{"compound": "LaAuO3", "space_group": "Pbcm", "method": "r2SCAN (on a learned potential's structures, which DFT didn't relax again where its forces were small, with any size correction from that potential's own relaxations)", "remark": "here with no correction for the supercell's size", "migration barrier for O by vacancies in all three directions [eV]": 1.43}